Computed values

monoclinic C4H9As7 (P21/m) / HSE06+D3(BJ) / volume of the unit cell (Z = 2) 579.4 Å³